r2SCAN run on tetragonal Ni12SiSb3 [No. 123] finished: resistivity times mean free path along worst axis = 19.1 ×10⁻¹⁶ Ω m²
DD-RSH-CAM run on β-Ga2O3 [C2/m], Mg on Ga's site, site 4i at 0.34 0 0.19 (remark: further charges may be stable) finished: zero phonon line (electron capture at charge 0) = 3.53 eV, relaxation energy (electron capture at charge 0) = 1.52 eV, mean phonon energy (electron capture at charge 0) = 53 meV, lower bound on the Huang Rhys factor (electron capture at charge 0) = 28.9, classical barrier to nonradiative capture (electron capture at charge 0) = 0.66 eV, emission peak if radiative (electron capture at charge 0) = 2.01 eV
PBEsol run on monoclinic Nb6Mo5Co [No. 12] finished: density of states within about 0.4 eV of the Fermi level = 0.689 states/eV per atom
r²SCAN+rVV10 run on monoclinic Tl2Au2PuSe4 [No. 12] finished: volume = 26 Å³/atom
r2SCAN run on rhombohedral RaOsF6 [No. 166] finished: energy above hull = 0.0 meV/atom, cohesive energy = 4.66 eV/atom, density = 7.06 g/cm³, formation energy with spin-orbit coupling = -2.803 eV/atom
r²SCAN+U run on monoclinic LiFeMoO4Cl [No. 11] finished: hole mass (along c) = 3.5 m_e
r2SCAN run on tetragonal Ir2AuB2 [No. 139] finished: nearest neighbours (B–B) = 2.07 Å, nearest neighbours (Ir–B) = 2.11 Å, nearest neighbours (Ir–Au) = 2.90 Å
r2SCAN run on CaH4C4O6 [C2221] finished: percent change of axes for 1 percent of volume (a) = 0.21, percent change of axes for 1 percent of volume (b) = 0.21, percent change of axes for 1 percent of volume (c) = 0.58
r²SCAN+rVV10 run on InSbSe [Pm] (remark: the crystal is unstable) finished: energy to give off solid Se = 0.82 eV per Se atom
r²SCAN+rVV10 run on triclinic C10H16N2S4 [No. 2] finished: energy above hull = 144 meV/atom, cohesive energy = 4.34 eV/atom, density = 1.52 g/cm³
r²SCAN+rVV10 run on HfSiO4(101) [I41/amd]/Mo(110) [Im-3m] interface (remark: an idealized interface; this method failed its lab check) finished: inverse interface capacitance with frozen ions = -0.4 m²/F, added equivalent oxide thickness with frozen ions = -0.1 Å
r2SCAN run on tetragonal LaOs2Al2B [No. 123] finished: quadrupole coupling size (Al) = 1.74 MHz, highest NQR line (Al) = 0.522 MHz, field gradient Vzz (B) = 1.94 ×10²¹ V/m², field gradient's asymmetry (B) = 0.00, quadrupole coupling size (B) = 1.91 MHz, highest NQR line (B) = 0.953 MHz
r2SCAN run on tetragonal Th2Pt4BeSi3 [No. 115] finished: states at the Fermi level per eV per atom of its element (Th 6d) = 0.67, states at the Fermi level per eV per atom of its element (Th 5f) = 0.22, states at the Fermi level per eV per atom of its element (Pt 5d) = 0.34, states at the Fermi level per eV per atom of its element (Si 3p) = 0.35
r2SCAN run on trigonal CsScP2Se6 [No. 149] finished: electronic permittivity by r2SCAN = 5.02
r2SCAN run on orthorhombic Ag3Au [No. 59] finished: colour CIELAB (L*) = 95, colour CIELAB (a*) = -6, colour CIELAB (b*) = 16, colour CIELAB (C*) = 17
r²SCAN+D3(BJ) run on monoclinic RbVOCl4 [No. 5] finished: energy of formation = -1.9 eV/atom
HSE06 + spin-orbit coupling run on monoclinic Ga4SiO8 [No. 12], free holes (remark: The holes are so heavy that they may hop rather than move in bands, which the calculation assumes) finished: highest power factor over relaxation time (300 K) = 8.3 ×10¹⁰ W/(m K² s), highest power factor over relaxation time (600 K) = 13 ×10¹⁰ W/(m K² s), highest power factor over relaxation time (900 K) = 17 ×10¹⁰ W/(m K² s)
r²SCAN + spin-orbit coupling run on hexagonal Zr2MnAl3 [No. 194] finished: magnetic anisotropy constant = 0.23 MJ/m³, magnetic anisotropy energy = 0.15 meV per magnetic atom
r2SCAN run on monoclinic Mg3Nb2O8 [No. 12] finished: mean phonon frequency (Mg) = 320 cm-1, mean phonon frequency (Nb) = 273 cm-1, mean phonon frequency (O) = 453 cm-1
r2SCAN run on triclinic Sr2PtAlO6 [No. 2] (remark: without LO-TO splitting) finished: top optical phonon = 798 cm-1
r²SCAN with HSE06 band edges run on Ga7AlAs8 [F-43m], As on Al's site (remark: further charges may be stable) finished: emission width at 300 K (hole capture at charge 0) = 0.21 eV
r2SCAN run on monoclinic VNi4Ge [No. 12] finished: mean energy of a set of vacancies = 1.15 eV
r2SCAN run on defect chalcopyrite mercury thiogallate, temperature: 300 K finished: lattice thermal conductivity = 2.4 W/(m K), isotopically pure lattice thermal conductivity = 2.4 W/(m K), lattice thermal conductivity in 100 nm grains = 1.3 W/(m K), lattice thermal diffusivity = 1.5 mm²/s, isochoric heat capacity = 1.63 MJ/(m³ K), heat capacity weighted anharmonic linewidth percent of frequency = 2.0
r²SCAN + spin-orbit coupling run on trigonal KZn2TlSb2 [No. 164] finished: valence spin splitting = 0.00 meV, valence spin splitting coefficient α = 0.00 eV Å, conduction spin splitting = 0.00 meV, conduction spin splitting coefficient α = 0.00 eV Å